{"compound": "NbCo2Cu", "space_group": "Fm-3m, #225", "system": "-1.5% biaxial strain in the (001) plane", "method": "AM05", "volume per atom [Å3/atom]": 12.0}
{"compound": "Y5Mg4Pt2", "space_group": "Pbam, #55", "method": "r²SCAN", "volume per atom [Å3/atom]": 25.1}
{"compound": "ZrZn2Ga", "space_group": "I4/mmm, #139", "method": "PET-OMAD-S (machine-learned potential)", "volume per atom [Å3/atom]": 16.5}
{"compound": "SbFeO3", "space_group": "Pm, #6", "method": "CHGNet 0.3.0 (machine-learned potential)", "remark": "not the ground state", "volume per atom [Å3/atom]": 13.9}
{"compound": "Hg2Ge2P3Sb", "space_group": "C2, #5", "method": "HSE", "volume per atom [Å3/atom]": 24.3}
{"compound": "Zn4SSe2Te", "space_group": "Pmm2, #25", "method": "HISS", "volume per atom [Å3/atom]": 23.2}
{"compound": "Rb2SbBrCl6", "space_group": "P-1, #2", "method": "r2SCAN+rVV10", "volume per atom [Å3/atom]": 33.8}
{"compound": "Co6NiAs4", "space_group": "P-6m2, #187", "method": "r²SCAN", "volume per atom [Å3/atom]": 12.3}